Calculated properties

Within DFT (r2SCAN), LaCuOSe in P4/nmm is found to have a Se-site V_zz of -0.55 ×10²¹ V/m² and an EFG asymmetry (Se) of 0.00. SrGa2O4 (strontium gallate) in P2_1/c was studied in DFT (r2SCAN), where its effective mass of conduction electrons along a direction inclined 3° to the reciprocal lattice vector a* equals 0.41 mₑ and its electron mass transverse to that direction equals 0.37 mₑ.